Simulation summary

With r2SCAN, we obtain for ZnAl4As4S (space group R3m) a heat of formation of -0.69 eV/atom.
Calculations on Th2Se5 (space group Pbcn) with r2SCAN yield a heat of formation of -1.78 eV/atom.
With r2SCAN, we obtain for Ba<sub>2</sub>Sn<sub>2</sub>Bi (space group Cmmm, No. 65) a heat of formation of -0.81 eV/atom.
With PBEsol, we obtain for TaNbO<sub>3</sub>F<sub>3</sub> (space group R3m, No. 160) a heat of formation of -2.98 eV/atom.